Rb2CaThO4 in P2/m, +1.2% biaxial strain in the (010) plane | MS1 | energy difference ΔE with respect to the unstrained lattice: 2.067 meV per atom | mean biaxial stress (tension positive): 1.578 GPa
Sr2TeF2 in I4/mmm, no. 139 | G0W0 with the Bethe-Salpeter equation (from r²SCAN) (remark: estimated for the indirect exciton, with the direct one at 4.15 eV) | calculated Eg^opt (G0W0+BSE): 3.76 eV
YbNi2P2 in I4/mmm, no. 139 | r²SCAN | imaginary part of the dielectric constant due to interband transitions at 3 eV: 9.9 | imaginary part of the dielectric constant due to interband transitions at 5 eV: 7.6
KTlLa4O4Te3 in C2/m, no. 12 | r²SCAN | heat of formation: -2.69 eV atom⁻¹